Simulation summary

Crystal; Space group; Case; Theory; Heat of mixing [meV atom⁻¹]; Regular-solution interaction parameter [eV per shared site]; Crystal density [g/cm3]; Relative volume deviation from Vegard's law [%]
Sc0.25Dy0.75AlO3; Pnma; substitutionally disordered alloy; r2SCAN; 12.9; 0.344; 6.95; 0.3
Mo0.85Ru0.15S2; R3m; random alloy; r2SCAN+rVV10; 17.0; 0.400; 4.94; 0.4